r²SCAN gives the dilute point defect B<sub>Ge</sub> in tetragonal Ti<sub>3</sub>Ge (I-4, No. 82) (remark: with a chemical potential of -2.01 eV for the replaced atom) an impurity solution energy relative to its pure element of -1.05 eV.
HSE gives MgTaF6 (P-1) a computed direct band gap of 2.39 eV.
r²SCAN predicts that tetragonal Ti<sub>2</sub>PtZn<sub>2</sub> (I4/mmm, No. 139) has a Ti 3d partial density of states at the Fermi level per eV per Ti atom of 0.72, a Pt 5d partial density of states at the Fermi level per eV per Pt atom of 0.22 and a Zn 3d partial density of states at the Fermi level per eV per Zn atom of 0.010.
r²SCAN gives Sc4Ni2Sn5 (P2/m) a number of 5p electrons per tin atom in filled states of 2.8 and a Sn 5p-band center vs. E<sub>F</sub> (occupied states) of -3.24 eV.
PBEsol+DMFT predicts that NiAs-type VS (P63/mmc) (at 10 GPa) has a max. long-lived d moment (PM state) of 0.348 μ_B, an instantaneous d-shell moment (maximum over sites) of 1.904 μ_B and a quasiparticle mass enhancement factor m*/m<sub>b</sub> of 1.400.
r²SCAN gives tetragonal LaHfZn<sub>2</sub> (P4/mmm, No. 123) a color coordinate L* of 78, a CIELAB a* of 3, a colour coordinate b* of -6 and a C*<sub>ab</sub> of 7.
OFR2 gives the point defect Sb<sub>Ge</sub> in A15 Cr<sub>3</sub>Ge (1/8 substitution) (remark: doubtful: it includes the strain energy of another functional's geometry) a substitution energy E<sub>sub</sub> of 1.53 eV.
PET-OMAD-S (machine-learned potential) gives trigonal InAl<sub>3</sub>N<sub>2</sub>As<sub>2</sub> (P3m1, No. 156) (-1% equibiaxial strain in (11-20)) an energy relative to the unstrained structure of 1.605 meV per atom and a mean in-plane stress (negative in compression) of -1.498 GPa.
PET-OMAD-S (machine-learned potential) predicts that the (110) surface of Mg2Y3In (P4/mmm) (5.3 Å film) has a specific surface energy of 0.94 J/m^2.
r2SCAN+rVV10 gives rutile RuO<sub>2</sub>(101) with a tetragonal HfH<sub>2</sub>(101) overlayer a W<sub>sep</sub> of 3.95 J/m^2, a shortest interatomic distance across the interface of 1.68 Å and a work function of HfH<sub>2</sub> minus that of RuO<sub>2</sub> of -1.46 eV.
r²SCAN gives tetragonal CaGa<sub>2</sub>Bi (P4/mmm, No. 123) a bulk modulus B of 43 GPa.
LDA gives Rh$_2$NdP$_2$ (P4/nmm) a magnetization M of 0.71 μB/atom.
r2SCAN+U+rVV10 gives monoclinic V<sub>3</sub>SeBr<sub>7</sub> (Cm, No. 8) a Se-site V<sub>zz</sub> of -2.94 ×10²¹ V/m² and a quadrupole asymmetry parameter for selenium of 0.66.
LDA gives orthorhombic Mg<sub>3</sub>NiO<sub>4</sub> (Cmmm, No. 65) (remark: doubtful: it includes the strain energy of another functional's geometry) an E<sub>form</sub> of -2.31 eV per atom.
HSE gives La on Zr's site next to interstitial F in monoclinic ZrO2 (P21/c) (remark: the host may rearrange around La_Zr–F_i(0); the host may rearrange around F_i(0); F_i can rearrange into a lower defect) an E<sub>b</sub> for neutral pair from neutral constituents (isolated defects minus complex) of 2.43 eV.
MACE-MPA-0 (machine-learned potential) predicts that monoclinic Al<sub>3</sub>InPAsSb<sub>2</sub> (Cm, No. 8) has a polycrystalline shear modulus in the Voigt-Reuss-Hill approximation of 24.63 GPa, a Hill-averaged Young's modulus of 64.60 GPa, a frequency of the highest optical mode at Γ in the computed cell of 353.1 cm⁻¹, a mixing energy relative to In<sub>4</sub>PAsSb<sub>2</sub> and Al<sub>4</sub>PAsSb<sub>2</sub> in the Cm structure of 30.09 meV per atom, a ν (Hill average) of 0.311 and a calculated Vickers hardness (empirical relation) of 3.719 GPa.